Simulation summary

Q: What does r2SCAN+rVV10 give for Li4SrAs2 (R-3m)?
A: The bulk modulus is 41 GPa.

Q: What does PBEsol give for cubic EuMgZnAl (F4̄3m) (under 1.5 GPa)?
A: The lowest optical phonon at the zone centre (negative if imaginary) is 127.1 cm⁻¹.